DFT results

F5K2Ti in Pnma | r2SCAN+U | constant-volume heat capacity (Cv, 50 K): 48.8 J/(mol K) | constant-volume heat capacity (Cv, 100 K): 104.8 J/(mol K) | constant-volume heat capacity (Cv, 200 K): 155.2 J/(mol K) | constant-volume heat capacity (Cv, 298 K): 175.2 J/(mol K) | constant-volume heat capacity (Cv, 600 K): 192.8 J/(mol K) | constant-volume heat capacity (Cv, 1000 K): 196.8 J/(mol K)
Nd2Ru3Ge5 in Ibam | DFT (r2SCAN) | hull distance: 0.0 meV per atom | DOS at the Fermi level: 0.16 per eV per atom | γ_bare: 3.7 mJ/(mol K²) | crystal density: 8.73 g/cc
N4RuZr4 in I4/m | PBEsol+DMFT | electronic heat capacity coefficient: 11.817 mJ/(mol K²)
AlMo5V6 in Immm | r2SCAN+DMFT at 600 K with a fixed double counting | magnetic-ion PDOS normalized to the total DOS at the poorer DMFT gap edge (0 when the gap is absent or determined by a wide band): 0.00 % | electronic heat capacity coefficient by DMFT: 23 mJ/(mol K²)
IrNi15Zn4 in P4/mmm | DFT (r2SCAN) | hull distance: 15 meV per atom | cohesive energy Ec: 4.23 eV per atom | DOS at the Fermi level: 0.70 per eV per atom | γ_bare: 32.8 mJ/(mol K²) | crystal density: 9.96 g/cc | formation energy per atom including spin-orbit coupling: -0.090 eV per atom
amorphous tantalum lanthanum aluminum oxide (La/(Ta+La+Al) = 0.12, Al/(Ta+La+Al) = 0.11) | r2SCAN+rVV10 (remark: a learned potential made the glass) | phonon entropy Sph (T = 300 K): 2.45 k_B per atom | ZPE: 71.7 meV per atom
Al6Mo in Cmcm | DFT (r2SCAN) | hull distance: 120 meV per atom | cohesive energy Ec: 3.99 eV per atom | DOS at the Fermi level: 0.37 per eV per atom | γ_bare: 6.02 mJ/(mol K²) | crystal density: 3.68 g/cc
YNiSi2 in Cmcm | r2SCAN, harmonic, at constant volume | CV(298 K) from r2SCAN harmonic phonons: 88.4 J/(mol K)
Ni3Ga4 intermetallic | DFT (r2SCAN) | relative volume of formation: -15.85 % | formation energy: -275.80 kJ/mol | energy relative to competing phases: 7.56 kJ/mol | modulus of elasticity: 203.500 GPa | bulk modulus of elasticity: 154.2 GPa | shear modulus (μ): 79.5 GPa
BiPd2Sc in Fm-3m | DFT (r2SCAN) | hull distance: 113 meV per atom | cohesive energy Ec: 4.31 eV per atom | DOS at the Fermi level: 0.32 per eV per atom | γ_bare: 3.00 mJ/(mol K²) | crystal density: 10.3 g/cc | formation energy per atom including spin-orbit coupling: -0.633 eV per atom
BaPdBi in P63/mmc | r2SCAN+rVV10 | hull distance: 0.0 meV per atom | cohesive energy Ec: 3.92 eV per atom | DOS at the Fermi level: 0.78 per eV per atom | γ_bare: 5.52 mJ/(mol K²) | crystal density: 8.05 g/cc | formation energy per atom including spin-orbit coupling: -0.836 eV per atom
AuBS2 in P21 | DFT-PBEsol | minimum optical phonon frequency ω_min at the Γ point (imaginary modes negative): 56.60 cm-1 | orientation-averaged linear thermal expansion coefficient αL(300 K): 9.268 ppm/K | Gruneisen gamma at 300 K: 0.884 | heat capacity Cp at 300 K: 80.84 J/(mol K) | S at 298.15 K: 106.84 J/(mol K)